First-principles data

Within r2SCAN, Sc5HfN4 (C2/m, #12) is found to have a crystal density of 5.46 g cm⁻³, a ΔE vs. competing phases of 49 meV/atom, an E_coh of 6.28 eV atom⁻¹ and an electronic DOS g(EF) of 0.33 per eV per atom.

C6H3Cl2OTl (P21/c, #14) was studied in r²SCAN+rVV10, where its heat of formation equals -0.2 eV atom⁻¹.

black phosphorus (under +3% shear between [100] and [001]) was studied in optPBE-vdW, where its E_strain equals 3.012 meV/atom and its shearing stress equals 1.551 GPa.

Within r2SCAN, NpNb2O8 (C2/m, #12) is found to have a magnitude of the Np spin magnetic moment with spin-orbit coupling of 0.77 Bohr magnetons.

TiAgNiAl (F-43m) (on the lattice of TiRhNiAl) was studied in r²SCAN+rVV10, where its density of states N(E) averaged over approximately EF ± 0.2 eV equals 0.477 states/eV per atom, its average vF equals 3.547 10⁵ m/s and its largest local spin magnetic moment μ_spin equals 0.000 Bohr magnetons.

Lanthanum on the strontium site (La_Sr) in ordered Sr0.25Ca0.75O (Pm-3m, #221) (at the allowed chemical potentials that minimize its formation energy) was studied in r²SCAN with HSE06 band edges, where its defect formation enthalpy with the Fermi energy at midgap equals -1.62 eV.

Within r²SCAN+rVV10, K2ThI6 (P-31m, #162) is found to have a cell volume per atom of 48 Å³ per atom.

Within HSE06, Ba2SrTa2O8 (R-3m, #166) (at the lattice parameters of Ba2SrV2O8) is found to have a mean nearest-neighbour distance of 1.985 Å and a mean bond length between the Ta site and its 4 nearest neighbours of 1.831 Å.

EuRuO4 (Pbcn, #60) was studied in r²SCAN shifted to the HSE06 gap, where its refractive index along the a axis at 589 nm equals 3.16, its index of refraction along b at a wavelength of 589 nm equals 2.74 and its refractive index n in the crystallographic c direction at λ = 589 nm equals 2.95.

Within r²SCAN with HSE06 band edges, a vacant magnesium site (Va_Mg) in Mg2ZnS3 (Cc, #9) (Wyck. 4a, frac. coords. 0 0.08 0) (remark: further charges may be stable) is found to have an E_ZPL (electron capture, initial charge -1) of 1.96 eV, a lattice relaxation energy for electron capture by the -1 charge state of 0.53 eV, a ⟨ħω⟩ (e⁻ capture, initial q = -1) of 33 meV, a Huang–Rhys factor (lower bound) for electron capture in the -1 charge state of 16.0, a classical barrier for nonradiative electron capture in the -1 charge state of 0.97 eV and a PL peak position for radiative electron capture by the -1 charge state of 1.43 eV.

Sr2CdSe2F2 (P-4m2, #115) was studied in LDA, where its average electronic part of the relative permittivity equals 5.131, its direction-averaged n(0) equals 2.265, its Δn (ne − no) equals -0.260 and its frequency of the lowest Γ-point optical mode (negative values denote imaginary frequencies) equals 61.96 1/cm.

Within HSE06 + spin-orbit coupling, conduction electrons in potassium hexanitroruthenate(II) (K4Ru(NO2)6) (R-3, #148) (remark: The electrons are so heavy that they may hop rather than move in bands, which the calculation assumes) is found to have a 900 K Seebeck coefficient when doped to 1e+18 carriers per cubic centimeter of -828 μV K⁻¹, a 900 K Seebeck coefficient when doped to 1e+19 carriers per cubic centimeter of -630 μV K⁻¹, a 900 K Seebeck coefficient when doped to 1e+20 carriers per cubic centimeter of -431 μV K⁻¹ and a 900 K Seebeck coefficient when doped to 1e+21 carriers per cubic centimeter of -230 μV K⁻¹.